First-principles data

skutterudite IrP3, hole-type charge carriers
functional: r²SCAN with spin–orbit coupling
remark: The undoped crystal's own electrons and holes change the coefficient by 10 μV/K or more up to 10¹⁸ per cm³ at 600 K and up to 10¹⁹ at 900 K, and the second set's often at heavier doping and lower temperature too. Those values hang on the gap, and on giving electrons and holes the same relaxation time. r2SCAN usually makes a gap too narrow. HSE06 gives these bands a gap of 0.78 eV
thermopower S with 1e+18 carriers/cm³ at 300 K: 261 μV/K
thermopower S with 1e+19 carriers/cm³ at 300 K: 99 μV/K
thermopower S with 1e+20 carriers/cm³ at 300 K: 27 μV/K

CaAgAlF6 (No. 163), free carriers (electrons)
functional: r²SCAN with spin–orbit coupling
thermopower S with 1e+18 carriers/cm³ at 300 K: -430 μV/K
thermopower S with 1e+19 carriers/cm³ at 300 K: -236 μV/K
thermopower S with 1e+20 carriers/cm³ at 300 K: -78 μV/K

Sr4Hf3O10 (No. 139), free carriers (electrons)
functional: r²SCAN with spin–orbit coupling
thermopower S with 1e+18 carriers/cm³ at 300 K: -458 μV/K
thermopower S with 1e+19 carriers/cm³ at 300 K: -262 μV/K
thermopower S with 1e+20 carriers/cm³ at 300 K: -94 μV/K
thermopower S with 1e+21 carriers/cm³ at 300 K: -31 μV/K

La3SnO6 (No. 36), free carriers (electrons)
functional: HSE06 with spin–orbit coupling
thermopower S with 1e+18 carriers/cm³ at 300 K: 0 μV/K
thermopower S with 1e+19 carriers/cm³ at 300 K: -3 μV/K
thermopower S with 1e+20 carriers/cm³ at 300 K: -23 μV/K
thermopower S with 1e+21 carriers/cm³ at 300 K: 3 μV/K

Sr3Ga3N5 (No. 2), hole-type charge carriers
functional: HSE06 with spin–orbit coupling
thermopower S with 1e+18 carriers/cm³ at 300 K: 584 μV/K
thermopower S with 1e+19 carriers/cm³ at 300 K: 387 μV/K
thermopower S with 1e+20 carriers/cm³ at 300 K: 205 μV/K
thermopower S with 1e+21 carriers/cm³ at 300 K: 59 μV/K

Bi2ZnO4 (No. 12), hole-type charge carriers
functional: r²SCAN with spin–orbit coupling
thermopower S with 1e+18 carriers/cm³ at 300 K: 503 μV/K
thermopower S with 1e+19 carriers/cm³ at 300 K: 307 μV/K
thermopower S with 1e+20 carriers/cm³ at 300 K: 133 μV/K
thermopower S with 1e+21 carriers/cm³ at 300 K: 52 μV/K

BaSr2Si3O9 (P-1), holes
functional: HSE06 with spin–orbit coupling
thermopower S with 1e+18 carriers/cm³ at 300 K: 696 μV/K
thermopower S with 1e+19 carriers/cm³ at 300 K: 498 μV/K
thermopower S with 1e+20 carriers/cm³ at 300 K: 299 μV/K
thermopower S with 1e+21 carriers/cm³ at 300 K: 96 μV/K

Na3TaF8 (No. 15), hole-type charge carriers
functional: HSE06 with spin–orbit coupling
remark: The holes are so heavy that they may hop rather than move in bands, which the calculation assumes
thermopower S with 1e+18 carriers/cm³ at 300 K: 787 μV/K
thermopower S with 1e+19 carriers/cm³ at 300 K: 589 μV/K
thermopower S with 1e+20 carriers/cm³ at 300 K: 390 μV/K
thermopower S with 1e+21 carriers/cm³ at 300 K: 193 μV/K